Computed values

| Crystal | Symmetry | Case | Method | Remark | Result |
|---|---|---|---|---|---|
| ordered Hf₁.₅Ti₀.₅Rh | #99 | - | r2SCAN | - | σ_abs/V for a small spherical nanoparticle in water at λ = 400–700 nm 13 μm²/μm³; σ_abs/V for a small spherical nanoparticle in water at λ = 700–1350 nm 5.1 μm²/μm³ |
| Fe2 Ni1 O6 Si1 | #63 | - | r2SCAN+U | - | enthalpy of formation -2.01 eV/atom |
| Br4 K1 Tl1 | #52 | - | r2SCAN and r2SCAN+rVV10 | - | high-frequency dielectric constant ε_∞ 3.54; ε_0 − ε_∞ 3.41; refr. index 1.88; birefringence 0.008; sub-bandgap reflectance 0.094; electronic polarizability α_e 23.0 Å³ per formula unit |
| Br7 Cs3 Ge2 | #139 | - | r2SCAN+rVV10 | - | main component V_zz of the EFG tensor at Ge -0.013 ×10²¹ V/m²; quadrupole asymmetry parameter for germanium 0.00; Ge NQCC (absolute value) 0.061 MHz; position of the highest-frequency peak in the germanium NQR spectrum 0.010 MHz |
| TiO₂(101) (I4₁/amd) grown on Ca₂Al₂O₅(010) | - | - | r2SCAN+rVV10 with HSE06 band edges | - | valence band offset of the film with respect to the substrate -0.858 eV; conduction band offset of the film with respect to the substrate -2.55 eV |
| Au1 F1 | #11 | - | r2SCAN + spin-orbit coupling | The undoped crystal's own electrons and holes change the coefficient by 10 μV/K or more up to 10²⁰ per cm³ at 300 K, up to 10²⁰ at 600 K and up to 10²⁰ at 900 K, and the second set's often at heavier doping and lower temperature too. Those values hang on the overlap, and on giving electrons and holes the same relaxation time. r2SCAN can close a real gap. HSE06 gives these bands a gap of 0.23 eV | thermoelectric power of the undoped crystal along its lowest-resistivity direction at 300 K 73 μV/K; thermoelectric power of the undoped crystal along its lowest-resistivity direction at 600 K 92 μV/K; thermoelectric power of the undoped crystal along its lowest-resistivity direction at 900 K 95 μV/K; zero-doping Seebeck coefficient at 300 K in the second most conductive principal direction -26 μV/K; zero-doping Seebeck coefficient at 600 K in the second most conductive principal direction -39 μV/K; zero-doping Seebeck coefficient at 900 K in the second most conductive principal direction -48 μV/K |
| TiNbRu3Ga | Amm2 | +3% uniaxial strain along [001] | r2SCAN | - | minimum optical phonon frequency ω_min at the Γ point (imaginary modes negative) 119.7 1/cm |
| K1 Lu1 Mg6 S8 | #164 | - | r2SCAN | - | V/N 23.2 Å3/atom |
| ordered Ba₀.₁₂₅Sr₀.₅Ca₀.₃₇₅ | #123 | - | r2SCAN | - | V/N 51.8 Å3/atom |
| R-3m MgAl2Se4(0001) on F-43m CdTe(110) | - | - | r2SCAN+rVV10 with HSE06 band edges | - | valence band offset of the film with respect to the substrate 0.0360 eV; conduction band offset of the film with respect to the substrate 0.703 eV |
| Al2 Bi1 Ga1 O6 | #15 | (110) slab, outermost layer O, subsurface Bi, from the bulk band edges | r2SCAN | - | valence band maximum below the vacuum level 6.24 eV |
| Ni8ZnSn2 | Immm | - | r2SCAN | - | Fermi-level density of states g(E_F) in the presence of SOC 0.86 per eV per atom |
| Cu3 Mn1 | #139 | (101) slab, outermost layer a half layer of Cu, subsurface Mn and, on the other side, outermost layer a half layer of Cu, subsurface Cu and Cu | r2SCAN | - | averaged surface energy E_surf 1.87 J/m^2; mean direction-averaged surface stress (tensile positive) 1.4 N/m |
| Bi1 Zn1 Zr6 | #200 | - | r2SCAN | - | Fermi-level density of states g(E_F) in the presence of SOC 0.94 per eV per atom |
| Co1 N1 V3 | #63 | - | r2SCAN | - | D(E_F) 0.62 per eV per atom |
| ordered InP₀.₂Sb₀.₈ | #44 | - | HSE06 | - | computed energy band gap 0.24 eV |
| Al2 Ca5 Sb6 | #55 | Ge_Sb, Wyckoff site 4h, x = 0.02, y = 0.4, z = 0.5 | r2SCAN+rVV10 with HSE06 band edges | further charges may be stable | number of singly occupied orbitals in the 0 charge state 1; number of singly occupied orbitals in the -1 charge state 0.00 |
| In₀.₅₆₂₅Al₀.₄₃₇₅As/In₀.₅₆₂₅Ga₀.₄₃₇₅As₀.₈₁₂₅P₀.₁₈₇₅ grown on InP(001) | - | - | HSE06 + spin-orbit coupling | - | conduction band offset of the second layer with respect to the first layer -0.362 eV; valence band offset of the first layer with respect to the second layer -0.166 eV; computed E_g(first layer) 1.293 eV; computed E_g(second layer) 0.766 eV |
| AgZn4Ga5 | C2/m | - | r2SCAN | - | mean atoms-in-molecules (AIM) basin volume for Ag 19.2 Å³; mean atoms-in-molecules (AIM) basin volume for Zn 14.8 Å³; mean atoms-in-molecules (AIM) basin volume for Ga 18.4 Å³ |
| Ba1 Mo1 O6 Sb1 | #149 | - | rMS-RPBEl | - | V/N 16.3 Å3/atom |
| Mg6 O8 V1 | #139 | - | r2SCAN+U | - | shear modulus 107 GPa; elastic modulus 259 GPa |
| HfTaNbC3 | Imm2 | -1.5% uniaxial strain along [100], other dimensions held | PBEsol | - | minimum optical phonon frequency ω_min at the Γ point (imaginary modes negative) 146.5 1/cm |
| film of Cr₂AlC(0001) on CaNb₂O₆(100) | - | - | r2SCAN+rVV10 | - | minimum interfacial distance 3.09 angstrom; dipole potential step across the interface 1.28 eV |
| B6 Co20 Mn3 | #225 | - | r2SCAN | - | shear modulus 109 GPa; elastic modulus 277 GPa |
| Pt1 Zn2 | #63 | - | r2SCAN | - | V/N 14.1 Å3/atom |
| MoMnC | Pmn21 | double counting: fixed, bands: r2scan, kelvin: 600 | r2SCAN+DMFT at 600 K with a fixed double counting | - | relative DMFT spectral weight of the magnetic ions at the poorer gap edge (taken as 0 for no gap or a gap set by a wide band) 0.00 % |
| C12H16Cl4CuN2 | C2/c | - | r2SCAN+rVV10 | - | electron occupation of the 2p subshell per carbon atom 2.8; centroid of the occupied C 2p PDOS (E_VBM = 0) -5.16 eV; electron occupation of the 3p subshell per chlorine atom 5.6; centroid of the occupied Cl 3p PDOS (E_VBM = 0) -1.57 eV |
| film of hexagonal CdSe(112̄0) on SrGeO₃(101̄), fit 2 | - | - | r2SCAN+rVV10 | - | work of interfacial separation 0.546 J/m^2; minimum interfacial distance 2.21 angstrom; dipole potential step across the interface 0.747 eV |
| MgAg3Sn | Cmcm | - | r2SCAN | - | enthalpy of formation -0.06 eV/atom |
| Br6 C1 Cs1 La3 | #12 | - | r2SCAN+rVV10 | - | electron effective mass perpendicular to the bc plane 1.5 m_0; electron effective mass along the c axis 4.2 m_0; effective mass of electrons along the crystallographic b axis 17 m_0 |
| Ga2 Ni3 Y1 | #191 | - | r2SCAN | - | real permittivity ε′ at 633 nm -9.4; ε″(633 nm) 21 |
| Al1 B4 V1 | #191 | - | r2SCAN | - | bulk elastic modulus 222 GPa |